CaLaFeTaO6 (Pc) | r2SCAN+U | bulk modulus B 157 GPa
Sr3Al3N5 (P-1), at 300 K | r²SCAN | upper cut-off frequency enclosing 50% of the integrated spectral thermal conductivity κ(ω) for 100 nm grains 78 cm^-1 | upper cut-off frequency enclosing 90% of the integrated spectral thermal conductivity κ(ω) for 100 nm grains 369 cm^-1
I-42m Zr3GeO8(001)/P63mc ZnO(10-10) junction | r2SCAN+rVV10 | ideal work of separation (W_sep) 1.59 J/m2 | smallest cross-interface atomic separation 1.95 Å | interface dipole potential 0.596 eV
LiInNpCl6 (P-31c) | HSE06 | calculated lowest direct bandgap 2.12 eV